Formula & Space group & Method & Ratio of absorption cross-section to particle volume for a small sphere suspended in water at wavelengths of 400 to 700 nm [μm²/μm³] & Ratio of absorption cross-section to particle volume for a small sphere suspended in water at wavelengths of 700 to 1350 nm [μm²/μm³] \\
\hline
Hf4Ir3Cu & I4/mmm & r²SCAN & 19 & 4.9 \\
Zr₆NiSn₂H₁₀ & P6̄2c, #190 & r²SCAN & 15 & 5.4 \\
Ca₂Au₄In₃ & Cmce, #64 & r²SCAN & 21 & 3.1 \\
Ta₆S & C2/c, #15 & r²SCAN & 11 & 3.8 \\
La2RhAl3 & R-3m & r²SCAN & 15 & 3.9 \\
SrZn₂Sb₂ & Amm2, #38 & r2SCAN+rVV10 & 4.6 & 0.73 \\
Cu₂TiIn & P6₃/mmc, #194 & r²SCAN & 13 & 4.7 \\
CoPt₃ & Pmmm, #47 & r²SCAN & 12 & 2.7 \\
Y₄GeBi₂Se & P2/m, #10 & r2SCAN+rVV10 & 13 & 6.2 \\
NaPd₃H₂ & Cmmm, #65 & r²SCAN & 24 & 7.6 \\
CuSnSbS4 & Imma & r²SCAN & 5.9 & 3.5 \\
CuAu₆Ga₂ & C2/m, #12 & r²SCAN & 20 & 2.4 \\
Al & Fm3̄m, #225 & r²SCAN & 2.9 & 1.2 \\
Ca₃Ag₄Al₄ & I4̄3m, #217 & r²SCAN & 20 & 4.5 \\
PdPt₂Bi₄ & C2/m, #12 & r2SCAN+rVV10 & 17 & 3.5 \\
Mg2Pd4Ag3 & C2/m & r²SCAN & 24 & 5.5 \\
CaPb₃ & Pm3̄m, #221 & r²SCAN & 11 & 1.6 \\
Nb₆W₅Al & Immm, #71 & r²SCAN & 12 & 3.4 \\
Fe5B3 & I4/mcm & r²SCAN & 16 & 5.4 \\
Y₄CAsS₂ & I4/mmm, #139 & r²SCAN & 15 & 11 \\
LaIr₂GaP & P4/nmm, #129 & r²SCAN & 14 & 7.8 \\
Mg₂Cu₃ & Cmce, #64 & r²SCAN & 21 & 1.8 \\
AgPdS₄ & P2/c, #13 & r²SCAN & 15 & 8.5 \\
Sr₂Zn₅Sn & Cmcm, #63 & r²SCAN & 19 & 5.5 \\